Calculated properties

We ran G0W0 from r²SCAN on Pb2Lu2O7 [Fd-3m] (start: r²SCAN) and found that its least direct gap by G0W0 from r2SCAN is 2.47 eV and its excess of the least direct gap over the band gap by G0W0 from r2SCAN is 0.00 eV.
When HgCd2Te3 [Cc, #9] is calculated with G0W0 from r²SCAN, the least direct gap by G0W0 from r2SCAN is 1.01 eV and the excess of the least direct gap over the band gap by G0W0 from r2SCAN is 0.00 eV.